Within r2SCAN+U+rVV10, VPuCl$_6$ (#12) is found to have an average QTAIM atomic volume of Pu of 19.5 Å3, an average QTAIM atomic volume of V of 9.8 Å3 and an average QTAIM atomic volume of Cl of 29.5 Å3.
AuPt$_3$Y$_2$Ge$_4$ (#115) was studied in r2SCAN meta-GGA, where its average QTAIM atomic volume of Y equals 16.0 Å3, its average QTAIM atomic volume of Pt equals 23.6 Å3, its average QTAIM atomic volume of Au equals 21.8 Å3 and its average QTAIM atomic volume of Ge equals 15.7 Å3.
Mg$_5$SrSi$_2$ (#71) was studied in r2SCAN meta-GGA, where its average QTAIM atomic volume of Sr equals 22.1 Å3, its average QTAIM atomic volume of Mg equals 10.4 Å3 and its average QTAIM atomic volume of Si equals 49.1 Å3.
Within r2SCAN meta-GGA, Cu$_2$MgNd$_2$ (#127) is found to have an average QTAIM atomic volume of Nd of 23.1 Å3, an average QTAIM atomic volume of Mg of 15.8 Å3 and an average QTAIM atomic volume of Cu of 27.1 Å3.
Within r2SCAN+rVV10, TiPd$_2$Te$_6$ (#12) is found to have an average QTAIM atomic volume of Pd of 17.6 Å3, an average QTAIM atomic volume of Ti of 11.0 Å3 and an average QTAIM atomic volume of Te of 33.1 Å3.
ScFe12 (I4/mmm) was studied in r2SCAN meta-GGA, where its average QTAIM atomic volume of Sc equals 11.0 Å3 and its average QTAIM atomic volume of Fe equals 12.9 Å3.
ReNaF$_8$ (#129) was studied in r2SCAN meta-GGA, where its average QTAIM atomic volume of Na equals 10.5 Å3, its average QTAIM atomic volume of Re equals 7.5 Å3 and its average QTAIM atomic volume of F equals 12.8 Å3.
Within r2SCAN+rVV10, Ba3ScBi3 (Cmce) is found to have an average QTAIM atomic volume of Ba of 32.8 Å3, an average QTAIM atomic volume of Sc of 13.9 Å3 and an average QTAIM atomic volume of Bi of 60.9 Å3.
CaNi4GeP2 (P4/mmm) was studied in r2SCAN meta-GGA, where its average QTAIM atomic volume of Ca equals 11.8 Å3, its average QTAIM atomic volume of Ni equals 12.4 Å3, its average QTAIM atomic volume of Ge equals 14.4 Å3 and its average QTAIM atomic volume of P equals 17.0 Å3.
BaRh2Ga2 (I4/mmm) was studied in r2SCAN meta-GGA, where its average QTAIM atomic volume of Ba equals 25.0 Å3, its average QTAIM atomic volume of Rh equals 21.4 Å3 and its average QTAIM atomic volume of Ga equals 17.9 Å3.
Within r2SCAN meta-GGA, Ni2Rh3Ir2 (P-1) is found to have an average QTAIM atomic volume of Ni of 10.2 Å3, an average QTAIM atomic volume of Rh of 13.6 Å3 and an average QTAIM atomic volume of Ir of 15.2 Å3.
Within r2SCAN meta-GGA, GaRh$_5$Mg$_4$ (#123) is found to have an average QTAIM atomic volume of Mg of 5.1 Å3, an average QTAIM atomic volume of Rh of 22.6 Å3 and an average QTAIM atomic volume of Ga of 11.3 Å3.